crystal; space group; theory; ΔE_f [eV/atom]
hexagonal KPd5; P6/mmm; r2SCAN; 0.0